Calculated properties

inverse trirutile Cr2WO6 / r2SCAN+SOC / orbital moments (spins along a, Cr) -0.029 μB
Sc2FeCuC (P4/mmm) / r2SCAN+SOC / orbital moments (spins along c, Cu) -0.003 μB / orbital moments (spins along a, Cu) -0.001 μB
monoclinic MnV2Te4 (C2/m) / r2SCAN+SOC / orbital moments (spins along b, V) -0.018 μB
cubic Na6VBr6Cl2 (Fm-3m) / r2SCAN+SOC / orbital moments (spins along c, V) -0.007 μB / orbital moments (spins along a, V) -0.007 μB
monoclinic Cr(BF4)2 (C2/c) / r2SCAN+SOC / orbital moments (spins along [−0.86 0 1], Cr) -0.038 μB / orbital moments (spins along [1 0 0.96], Cr) -0.013 μB
tetragonal ZrMnCoSi2 (I-4m2) / r2SCAN+SOC / orbital moments (spins along c, Co) 0.037 μB / orbital moments (spins along a, Co) 0.056 μB
tetragonal KNa2NiO2 (I4/mmm) / r2SCAN+SOC / orbital moments (spins along b, Ni) 0.040 μB / orbital moments (spins along a, Ni) 0.051 μB
cubic Fe2AlSi (Fm-3m) / r2SCAN+SOC / orbital moments (spins along a, Fe) 0.013 μB